Simulation summary

- Si2N2O in Cmc21, N on O's site: HSE06 hybrid DFT (remark: shallow levels aren't counted) upper limit of the stable charge-state range 1 e, most negative thermodynamically stable charge state -1 e